First-principles data

At the r²SCAN level, the boron-nitrogen pair (B_Ge–N_Ge) in α-Ge shows a metastable transition level above valence band (-2/-3) of 0.74 eV. According to r²SCAN, Ti(AsO4)F [C2/c] (T/K = 600) has a lattice thermal conductivity within one 100 nm grain (a) of 3.5 W/(m K), a lattice thermal conductivity within one 100 nm grain (b) of 1.6 W/(m K) and a lattice thermal conductivity within one 100 nm grain (c) of 3.3 W/(m K).